Calculated properties

DD-RSH-CAM run on UTeO6 [R-3] finished: calculated DD-RSH-CAM band gap = 4.55 eV